[r²SCAN] GePb5C2 in Pmm2: cell volume V (8 atoms) = 210.0 Å³, volume per atom = 26.25 Å³
[r²SCAN] orthorhombic TcMo2Ge3Si3 in Cmme: cell volume V (36 atoms) = 533.9 Å³, volume per atom = 14.83 Å³
[GGA-PBEsol] tetragonal Al4GaN2As3 in I-4m2: cell volume V (20 atoms) = 335.4 Å³
[r²SCAN] rhombohedral gallium oxide (Ga4O3) in R-3m: cell volume V (hexagonal axes) = 310.6 Å³, number of formula units Z = 3
[GGA-PBEsol] trigonal magnesium zinc sulfide (MgZn2S3) in P3m1: cell volume V (12 atoms) = 243.7 Å³, volume per atom = 20.31 Å³
[SevenNet-0 (machine-learned potential)] orthorhombic cesium mercury gallium selenide (CsHg2GaSe4) in I222: cell volume V (Z = 2) = 565.3 Å³, volume per atom = 35.33 Å³
[optB88-vdW] Cu3N in Pm-3m: cell volume V (Z = 1) = 55.96 Å³, volume per atom = 13.99 Å³
[PET-MAD-S 1.6 (machine-learned potential)] rhombohedral HCoO2 in R-3m: cell volume V (hexagonal axes, 12 atoms) = 90.38 Å³, volume per atom = 7.532 Å³
[r²SCAN+rVV10] rhombohedral copper hafnium ruthenium sulfide (Cu2HfRuS5) in R3m: cell volume V (hexagonal axes) = 1908 Å³, number of formula units Z = 12
[r²SCAN+rVV10] rhombohedral elemental bismuth in R-3: cell volume V (hexagonal axes, 18 atoms) = 666.5 Å³, volume per atom = 37.03 Å³
[MACE-MPA-0 (machine-learned potential)] tetragonal cesium copper iodide (Cs3Cu2I) in P4/mmm: cell volume V = 273.4 Å³, number of atoms in the cell = 6
[MACE-MPA-0 (machine-learned potential)] tetragonal Fe3Pt intermetallic in I4/mmm (remark: doubtful: it relaxed to a cell whose proportions differ from the given one's by over 8%): cell volume V (16 atoms) = 209.6 Å³
[r²SCAN] tetragonal Sc5RhIn4 intermetallic in P4/mmm: cell volume V = 212.2 Å³, number of atoms in the cell = 10
[GGA-PBEsol] orthorhombic FeTeSe in Pmn21: cell volume V = 108.6 Å³, number of atoms in the cell = 6
[SevenNet-l3i5+D3(BJ) (machine-learned potential)] CsRbLi2Zn2O4 in C222: cell volume V = 293.3 Å³, number of atoms in the cell = 20
[PET-OMat (a learned potential that was trained on PBE), at its own relaxed structure and not DFT's] layered perovskite distrontium titanate: cell volume V (14 atoms) = 195.3 Å³
[r²SCAN] orthorhombic Ni3Bi2 intermetallic in Ibam: cell volume V (20 atoms) = 392.8 Å³, volume per atom = 19.64 Å³
[GGA-PBEsol] cubic magnesium zinc nitride (Mg3ZnN) in Pm-3m: cell volume V = 76.80 Å³, number of atoms in the cell = 5
[r²SCAN] tetragonal MgZnGaAl2 intermetallic in I4mm: cell volume V = 179.8 Å³, number of formula units Z = 2
[AM05] WC-type niobium mononitride: cell volume V (Z = 1) = 21.35 Å³
[BEEF-vdW] hexagonal Ba4Ge3S9Cl2 in P63: cell volume V = 1073 Å³, number of atoms in the cell = 36
[r²SCAN] triclinic Rb2KGaO5 in P-1: cell volume V (Z = 2) = 315.5 Å³, volume per atom = 17.53 Å³
[r²SCAN+D3(BJ)-ATM] Zn2TeSe in P-4m2: cell volume V = 101.0 Å³, number of formula units Z = 1
[HSE06] tetragonal lithium scandium oxide in I41/amd: cell volume V (16 atoms) = 162.2 Å³
[MACE-MPA-0 (machine-learned potential)] monoclinic lanthanum gallium oxide (La3GaO) in C2/m: cell volume V = 587.7 Å³, number of formula units Z = 4
[GGA-PBEsol] monoclinic Lu4Te3S4 in C2/m: cell volume V (22 atoms) = 552.6 Å³
[GGA-PBE] Y3TiN4 in Pm-3m: cell volume V = 107.8 Å³, number of atoms in the cell = 8, volume per atom = 13.48 Å³
[r²SCAN+rVV10] Ba2SeS in R-3m: cell volume V (hexagonal axes) = 411.8 Å³, number of formula units Z = 3, volume per atom = 34.32 Å³
[r²SCAN+rVV10] monoclinic Sn2AgSbTe4 in P2/m: cell volume V (Z = 1) = 236.0 Å³
[r²SCAN] orthorhombic CdAg2SiSe2Te2 in Fmm2: cell volume V = 913.7 Å³, number of atoms in the cell = 32, volume per atom = 28.55 Å³
[GGA-PBEsol] rhombohedral LaPdZn2 intermetallic in R3m: cell volume V (hexagonal axes) = 245.5 Å³, number of formula units Z = 3, volume per atom = 20.46 Å³
[r²SCANh] tetragonal GaCu2Te2I in I-4m2: cell volume V = 329.2 Å³, number of formula units Z = 2, volume per atom = 27.43 Å³